First-principles data

- Al7PAs6 (space group R3m, no. 160), neutral arsenic vacancy (site 6 of 6), 42-atom host supercell: r2SCAN theoretical HOMO-LUMO energy gap ΔEHL 0.000 eV
- Ag3AsS4 (space group I-42m), P substituting for As, 1 in 5: LDA theoretical HOMO-LUMO energy gap ΔEHL 0.286 eV
- CrMoF6 (space group R-3, no. 148), neutral molybdenum vacancy, 32-atom host supercell: HSE06 theoretical HOMO-LUMO energy gap ΔEHL 0.733 eV, net spin magnetisation per cell 18 μB, maximum site-projected spin moment 2.255 μB
- 6H-ZnS, chromium dopant on a zinc site (site 3 of 3), 1-in-18 replacement: HSE06 theoretical HOMO-LUMO energy gap ΔEHL 1.658 eV, net spin magnetisation per cell 4 μB, maximum site-projected spin moment 3.556 μB
- In4N2PAs (space group P-42m), S substituting for P, 1 in 4: PBEsol theoretical HOMO-LUMO energy gap ΔEHL 0.000 eV
- Ga2Al3P4As (space group Imm2, no. 44), neutral arsenic antisite on the aluminum site (site 2 of 3), 30-atom host supercell: PBEsol+D3(BJ) (remark: doubtful) theoretical HOMO-LUMO energy gap ΔEHL 0.331 eV
- Tl2CuAsO4 (space group P2_1, no. 4), silicon dopant on an arsenic site, 1-in-4 replacement: r2SCAN theoretical HOMO-LUMO energy gap ΔEHL 0.416 eV
- Hf3Pd4Bi2Sb2 (space group Fmm2, no. 42), neutral antimony vacancy, 33-atom host supercell: r2SCAN+SOC theoretical HOMO-LUMO energy gap ΔEHL 0.000 eV
- TiPt4S10 (space group P-3m1, no. 164), neutral platinum vacancy (site 2 of 2), 45-atom host supercell: r2SCAN+D3(BJ)-ATM theoretical HOMO-LUMO energy gap ΔEHL 0.000 eV
- Ge4Si3 (space group Cm, no. 8), neutral silicon vacancy (site 4 of 6), 42-atom host supercell: r2SCAN+rVV10 theoretical HOMO-LUMO energy gap ΔEHL 0.000 eV
- BaTi2Nb2O6 (space group P4/mmm), neutral Ti vacancy, 33-atom cell: r2SCAN theoretical HOMO-LUMO energy gap ΔEHL 0.000 eV
- ordered Ge0.8Si0.2 (space group C2/m, no. 12), neutral germanium vacancy (site 4 of 4), 30-atom host supercell: GFN1-xTB (tight binding) theoretical HOMO-LUMO energy gap ΔEHL 0.000 eV
- PbSn2S2Se (space group P2_1, no. 4), neutral lead antisite on the selenium site, 24-atom host supercell: HSE06 theoretical HOMO-LUMO energy gap ΔEHL 0.000 eV
- Rb3NiF7 (space group P4/mbm, no. 127), neutral interstitial rubidium, 44-atom host supercell: HSE12s theoretical HOMO-LUMO energy gap ΔEHL 1.253 eV, net spin magnetisation per cell 1 μB, maximum site-projected spin moment 0.857 μB
- Sb4Te2Se (space group C2/m, no. 12): HSE06+D3(BJ) theoretical HOMO-LUMO energy gap ΔEHL 0.048 eV
- BaZrAs2O8 (space group P-3, no. 147), tin dopant on an arsenic site, 1-in-6 replacement: DD-r2SCANH theoretical HOMO-LUMO energy gap ΔEHL 5.138 eV, net spin magnetisation per cell 1 μB, maximum site-projected spin moment 0.849 μB
- palmierite-type Ba3Nb2O8, bromine dopant on an oxygen site (2-fold site), 1-in-16 replacement: r2SCAN (remark: doubtful: the run may have ended in a false, metastable or unconverged electronic or spin state) theoretical HOMO-LUMO energy gap ΔEHL 0.000 eV
- Li3NbO4 (space group I-43m), P substituting for O (next to 3 Li and 3 Nb), 1 in 16: CAM-B3LYP theoretical HOMO-LUMO energy gap ΔEHL 4.407 eV, net spin magnetisation per cell 1 μB, maximum site-projected spin moment 0.345 μB
- Cd5Zn3Se6Te2 (space group R3m, no. 160), neutral cadmium antisite on the tellurium site (next to 4 Cd), 48-atom host supercell: SG4 theoretical HOMO-LUMO energy gap ΔEHL 0.000 eV